First-principles data

## Nb2O5 (diniobium pentoxide) (#11), electrons
HSE06 + spin-orbit coupling results
highest power factor over relaxation time (300 K): 13 ×10¹⁰ W/(m K² s)
highest power factor over relaxation time (600 K): 30 ×10¹⁰ W/(m K² s)
highest power factor over relaxation time (900 K): 44 ×10¹⁰ W/(m K² s)

## Nb-Zn-Ga compound NbZn2Ga (#123)
DFT-r2SCAN results
absorption of a small sphere in water (400 to 700 nm): 11 μm²/μm³
absorption of a small sphere in water (700 to 1350 nm): 8.2 μm²/μm³

## Cr2GeK2S6 (#12)
r²SCAN shifted to the HSE06 gap results
refractive index at 589 nm (perpendicular to the ab plane): 2.40
refractive index at 589 nm (along b): 2.94
refractive index at 589 nm (along a): 2.96

## Y2Zn2Al (Immm)
DFT-r2SCAN results
reflectance (450 nm): 47 %
reflectance (550 nm): 56 %
reflectance (633 nm): 61 %
reflectance (650 nm): 61 %